First-principles data

Task: estimate the PET-OMAD-S (machine-learned potential) result for La$_{3}$Zn$_{3}$SiGe$_{2}$ (R32).
Answer: conventional cell volume (hexagonal axes) 597.2 Å³ and number of atoms in the cell 27

Q: What does DFT-r2SCAN give for LaCe2Ge (P21/m)?
A: The cell volume (8 atoms) is 219.4 Å³ and the volume per atom is 27.42 Å³.

Task: estimate the vdW-DF3-opt2 result for Ba$_{2}$RhZn (P6$_{3}$/mmc).
Answer: volume of the unit cell (Z = 2) 281.4 Å³

Task: estimate the DFT-r2SCAN result for MnTe2 (R-3m).
Answer: unit cell volume (hexagonal axes) 252.5 Å³ and number of formula units Z 3